## Ca2Sn3 in Cmce, #64, Sn-119 Mossbauer data
DFT (r2SCAN) results
mean isomer shift against CaSnO3 or SnO2: 2.21 mm/s

## Pt5AlGe in P4/mmm, #123
LDA (VWN) results
density of states within about 0.2 eV of the Fermi level: 0.469 states/eV per atom

## SrSi(AsO4)2(11-2) slab in C2/m, #12, top layer O, then O, from the bulk band edges
DFT (r2SCAN) results
surface ionization energy: 8.20 eV

## InGaSSe in C2/m, #12
rVV10 results
lowest optical phonon at the zone centre (negative if imaginary): 34.14 cm⁻¹

## BaCa2Ge4 in Immm, #71
DFT (r2SCAN) results
shear modulus: 31.6 GPa
Young's modulus: 77.1 GPa
Poisson ratio: 0.22
density: 4.61 g/cm³
hydrostatic bulk modulus: 45.5 GPa
universal anisotropy index: 0.23

## Ag2HgPbS2TeSe in P1
DFT (r2SCAN) results
lowest optical phonon at the zone centre (negative if imaginary): 21.32 cm⁻¹

## Na2AgAuS2 in C2/m
r2SCANh results
electronic permittivity: 5.09
lowest optical vibration at Γ: 46 cm⁻¹
highest vibration at Γ, with the longitudinal shift: 356 cm⁻¹

## Y4RuAg in F-43m, #216
DFT (r2SCAN) results
elastic constant (C11): 86.8 GPa
elastic constant (C12): 45.8 GPa
elastic constant (C44): 17.5 GPa

## LaPt2Zn2 in I4/mmm, #139
PBEsol with spin–orbit coupling results
superconducting temperature at other mu star (0.10): 0.71 K
superconducting temperature at other mu star (0.16): 0.20 K

## CsDyMnCl6 in P312
r2SCAN+U+rVV10 results
remark: 4f levels left out
energy above hull: 45 meV/atom
density: 3.12 g/cm³
net moment without 4f moments: 5 μB per formula unit

## BaTiTeO6 in P312, #149
DFT (r2SCAN) results
strongest infrared line: 424 cm-1
strongest infrared line's intensity: 2006 km/mol
total infrared intensity: 7745 km/mol
highest polar longitudinal frequency: 723 cm-1

## Cs5BrCl4 in I4/m
r2SCAN+rVV10 results
elastic constant (C16): 7.1 GPa

## glaserite-type K3ScV2O8, conduction-band electrons
r2SCAN with spin–orbit coupling results
Seebeck coefficient at 300 K (doping 1e+18 per cm³): -614 μV/K
Seebeck coefficient at 300 K (doping 1e+19 per cm³): -417 μV/K
Seebeck coefficient at 300 K (doping 1e+20 per cm³): -228 μV/K
Seebeck coefficient at 300 K (doping 1e+21 per cm³): -81 μV/K

## LaBi2Cu2O4Te2 in I4/mmm, #139
r2SCAN+rVV10 results
states at the Fermi level per eV per atom of its element (La 5d): 0.007
states at the Fermi level per eV per atom of its element (La 4f): 0.002
states at the Fermi level per eV per atom of its element (Bi 6s): 0.018
states at the Fermi level per eV per atom of its element (Bi 6p): 0.061
states at the Fermi level per eV per atom of its element (Cu 3d): 0.26
states at the Fermi level per eV per atom of its element (O 2p): 0.017

## Cu2GeS3 in Imm2, +4.5% biaxial strain in the (100) plane
DFT (r2SCAN) results
density of states within about 0.2 eV of the Fermi level: 0.043 states/eV per atom
mean in-plane stress, positive in tension: 5.999 GPa

## Li2Ni2PdO6 in C2/m, #12
r2SCAN+U results
field gradient Vzz (Li): -0.098 ×10²¹ V/m²
field gradient's asymmetry (Li): 0.00
quadrupole coupling size (Li): 0.095 MHz
highest NQR line (Li): 0.048 MHz
field gradient Vzz (Ni): -4.05 ×10²¹ V/m²
field gradient's asymmetry (Ni): 0.28